Q: What does r2SCAN give for Ba2Ag3InGe4 [P-4m2]?
A: The σ$_{abs}$/V for a small spherical nanoparticle in water at λ = 400–700 nm is 17 μm²/μm³ and the σ$_{abs}$/V for a small spherical nanoparticle in water at λ = 700–1350 nm is 8.6 μm²/μm³.

Q: What does r2SCAN give for tetragonal SrNiIn$_3$ [No. 107]?
A: The σ$_{abs}$/V for a small spherical nanoparticle in water at λ = 400–700 nm is 19 μm²/μm³ and the σ$_{abs}$/V for a small spherical nanoparticle in water at λ = 700–1350 nm is 5.7 μm²/μm³.

Q: What does r2SCAN give for cubic CrCoIrAl [No. 216]?
A: The σ$_{abs}$/V for a small spherical nanoparticle in water at λ = 400–700 nm is 6.7 μm²/μm³ and the σ$_{abs}$/V for a small spherical nanoparticle in water at λ = 700–1350 nm is 4.2 μm²/μm³.

Task: estimate the r2SCAN result for tetragonal SrHfZrIr$_2$ [No. 119].
Answer: σ$_{abs}$/V for a small spherical nanoparticle in water at λ = 400–700 nm 14 μm²/μm³ and σ$_{abs}$/V for a small spherical nanoparticle in water at λ = 700–1350 nm 7.9 μm²/μm³

Q: What does r2SCAN give for tetragonal YRh$_2$IrC [No. 123]?
A: The σ$_{abs}$/V for a small spherical nanoparticle in water at λ = 400–700 nm is 11 μm²/μm³ and the σ$_{abs}$/V for a small spherical nanoparticle in water at λ = 700–1350 nm is 3.7 μm²/μm³.

Task: estimate the r2SCAN result for monoclinic BiSc$_6$Se$_2$S$_3$ [No. 12].
Answer: σ$_{abs}$/V for a small spherical nanoparticle in water at λ = 400–700 nm 24 μm²/μm³ and σ$_{abs}$/V for a small spherical nanoparticle in water at λ = 700–1350 nm 10 μm²/μm³

Task: estimate the r2SCAN result for rhombohedral Sc$_4$Rh$_2$ZnGa [No. 166].
Answer: σ$_{abs}$/V for a small spherical nanoparticle in water at λ = 400–700 nm 18 μm²/μm³ and σ$_{abs}$/V for a small spherical nanoparticle in water at λ = 700–1350 nm 9.5 μm²/μm³

Q: What does r2SCAN give for monoclinic La$_2$RuAu [No. 10]?
A: The σ$_{abs}$/V for a small spherical nanoparticle in water at λ = 400–700 nm is 14 μm²/μm³ and the σ$_{abs}$/V for a small spherical nanoparticle in water at λ = 700–1350 nm is 4.1 μm²/μm³.

Q: What does r2SCAN give for hexagonal Sr$_2$YZn$_6$ [No. 191]?
A: The σ$_{abs}$/V for a small spherical nanoparticle in water at λ = 400–700 nm is 41 μm²/μm³ and the σ$_{abs}$/V for a small spherical nanoparticle in water at λ = 700–1350 nm is 4.9 μm²/μm³.

Task: estimate the r2SCAN result for hexagonal Mg$_6$RuTe$_2$ [No. 189].
Answer: σ$_{abs}$/V for a small spherical nanoparticle in water at λ = 400–700 nm 11 μm²/μm³ and σ$_{abs}$/V for a small spherical nanoparticle in water at λ = 700–1350 nm 2.3 μm²/μm³

Q: What does r2SCAN give for hexagonal Ti$_3$Rh$_2$Sn$_3$ [No. 189]?
A: The σ$_{abs}$/V for a small spherical nanoparticle in water at λ = 400–700 nm is 12 μm²/μm³ and the σ$_{abs}$/V for a small spherical nanoparticle in water at λ = 700–1350 nm is 4.0 μm²/μm³.

Q: What does r2SCAN give for tetragonal HfZnGe [No. 129]?
A: The σ$_{abs}$/V for a small spherical nanoparticle in water at λ = 400–700 nm is 10 μm²/μm³ and the σ$_{abs}$/V for a small spherical nanoparticle in water at λ = 700–1350 nm is 5.2 μm²/μm³.

Task: estimate the r2SCAN result for tetragonal Mg$_2$AlSn [No. 139].
Answer: σ$_{abs}$/V for a small spherical nanoparticle in water at λ = 400–700 nm 6.6 μm²/μm³ and σ$_{abs}$/V for a small spherical nanoparticle in water at λ = 700–1350 nm 3.2 μm²/μm³

Task: estimate the r2SCAN result for tetragonal Au$_4$Sn$_2$GeBi [No. 139].
Answer: σ$_{abs}$/V for a small spherical nanoparticle in water at λ = 400–700 nm 6.6 μm²/μm³ and σ$_{abs}$/V for a small spherical nanoparticle in water at λ = 700–1350 nm 1.7 μm²/μm³

Q: What does r2SCAN give for CaIr6Al12 [R-3m]?
A: The σ$_{abs}$/V for a small spherical nanoparticle in water at λ = 400–700 nm is 14 μm²/μm³ and the σ$_{abs}$/V for a small spherical nanoparticle in water at λ = 700–1350 nm is 10 μm²/μm³.

Q: What does r2SCAN give for tetragonal BaNi$_2$Zn$_9$ [No. 141]?
A: The σ$_{abs}$/V for a small spherical nanoparticle in water at λ = 400–700 nm is 15 μm²/μm³ and the σ$_{abs}$/V for a small spherical nanoparticle in water at λ = 700–1350 nm is 4.7 μm²/μm³.

Q: What does r2SCAN give for tetragonal Ba$_2$AuIn$_4$Ga$_3$ [No. 115]?
A: The σ$_{abs}$/V for a small spherical nanoparticle in water at λ = 400–700 nm is 14 μm²/μm³ and the σ$_{abs}$/V for a small spherical nanoparticle in water at λ = 700–1350 nm is 5.6 μm²/μm³.

Q: What does r2SCAN give for tetragonal CaIrGe [No. 129]?
A: The σ$_{abs}$/V for a small spherical nanoparticle in water at λ = 400–700 nm is 19 μm²/μm³ and the σ$_{abs}$/V for a small spherical nanoparticle in water at λ = 700–1350 nm is 4.7 μm²/μm³.

Task: estimate the r2SCAN result for rhombohedral SrMgRhCu [No. 160].
Answer: σ$_{abs}$/V for a small spherical nanoparticle in water at λ = 400–700 nm 22 μm²/μm³ and σ$_{abs}$/V for a small spherical nanoparticle in water at λ = 700–1350 nm 7.6 μm²/μm³

Task: estimate the r2SCAN+rVV10 result for orthorhombic Y$_3$Sb$_2$Se [No. 71].
Answer: σ$_{abs}$/V for a small spherical nanoparticle in water at λ = 400–700 nm 11 μm²/μm³ and σ$_{abs}$/V for a small spherical nanoparticle in water at λ = 700–1350 nm 13 μm²/μm³

Q: What does r2SCAN give for tetragonal ScZr$_{12}$Al$_3$ [No. 123]?
A: The σ$_{abs}$/V for a small spherical nanoparticle in water at λ = 400–700 nm is 14 μm²/μm³ and the σ$_{abs}$/V for a small spherical nanoparticle in water at λ = 700–1350 nm is 4.1 μm²/μm³.

Q: What does r2SCAN give for La3Pd4Sb4 [Immm]?
A: The σ$_{abs}$/V for a small spherical nanoparticle in water at λ = 400–700 nm is 16 μm²/μm³ and the σ$_{abs}$/V for a small spherical nanoparticle in water at λ = 700–1350 nm is 5.7 μm²/μm³.

Task: estimate the r2SCAN result for orthorhombic BaNi$_2$Al [No. 59].
Answer: σ$_{abs}$/V for a small spherical nanoparticle in water at λ = 400–700 nm 21 μm²/μm³ and σ$_{abs}$/V for a small spherical nanoparticle in water at λ = 700–1350 nm 5.5 μm²/μm³

Task: estimate the r2SCAN result for tetragonal PdGaAl [No. 107].
Answer: σ$_{abs}$/V for a small spherical nanoparticle in water at λ = 400–700 nm 14 μm²/μm³ and σ$_{abs}$/V for a small spherical nanoparticle in water at λ = 700–1350 nm 3.9 μm²/μm³

Task: estimate the r2SCAN result for cubic Zr$_2$MnFe [No. 225].
Answer: σ$_{abs}$/V for a small spherical nanoparticle in water at λ = 400–700 nm 16 μm²/μm³ and σ$_{abs}$/V for a small spherical nanoparticle in water at λ = 700–1350 nm 8.0 μm²/μm³

Q: What does r2SCAN give for cubic Ru$_2$HfGa [No. 225]?
A: The σ$_{abs}$/V for a small spherical nanoparticle in water at λ = 400–700 nm is 11 μm²/μm³ and the σ$_{abs}$/V for a small spherical nanoparticle in water at λ = 700–1350 nm is 8.0 μm²/μm³.

Task: estimate the r2SCAN result for MoCoB3 [Cmcm].
Answer: σ$_{abs}$/V for a small spherical nanoparticle in water at λ = 400–700 nm 14 μm²/μm³ and σ$_{abs}$/V for a small spherical nanoparticle in water at λ = 700–1350 nm 3.7 μm²/μm³

Q: What does r2SCAN give for rhombohedral KLi$_6$RhO$_6$ [No. 166]?
A: The σ$_{abs}$/V for a small spherical nanoparticle in water at λ = 400–700 nm is 10 μm²/μm³ and the σ$_{abs}$/V for a small spherical nanoparticle in water at λ = 700–1350 nm is 2.3 μm²/μm³.

Task: estimate the r2SCAN+rVV10 result for orthorhombic Ca$_4$Ru [No. 72].
Answer: σ$_{abs}$/V for a small spherical nanoparticle in water at λ = 400–700 nm 40 μm²/μm³ and σ$_{abs}$/V for a small spherical nanoparticle in water at λ = 700–1350 nm 9.4 μm²/μm³

Q: What does r2SCAN give for tetragonal GaSn$_2$Ge [No. 122]?
A: The σ$_{abs}$/V for a small spherical nanoparticle in water at λ = 400–700 nm is 11 μm²/μm³ and the σ$_{abs}$/V for a small spherical nanoparticle in water at λ = 700–1350 nm is 12 μm²/μm³.

Task: estimate the r2SCAN+rVV10 result for rhombohedral CaLaRh [No. 166].
Answer: σ$_{abs}$/V for a small spherical nanoparticle in water at λ = 400–700 nm 21 μm²/μm³ and σ$_{abs}$/V for a small spherical nanoparticle in water at λ = 700–1350 nm 7.3 μm²/μm³

Task: estimate the r2SCAN result for Nb2RhAu [P4/mmm].
Answer: σ$_{abs}$/V for a small spherical nanoparticle in water at λ = 400–700 nm 13 μm²/μm³ and σ$_{abs}$/V for a small spherical nanoparticle in water at λ = 700–1350 nm 3.7 μm²/μm³